Calculated properties

In2(TeO3)3 (Pnma)
functional: DFT-HSE06
electronic contribution to the dielectric constant: 4.21
real part of the refractive index: 2.05
n_max − n_min: 0.119
normal-incidence reflectivity from ε∞: 0.119
electronic contribution to the polarizability: 25.3 Å³ per formula unit

tetragonal Gd2Ni2O5 (No. 123)
functional: DFT-HSE06
electronic contribution to the dielectric constant: 5.55
real part of the refractive index: 2.36
n_max − n_min: 0.104
normal-incidence reflectivity from ε∞: 0.163
electronic contribution to the polarizability: 14.9 Å³ per formula unit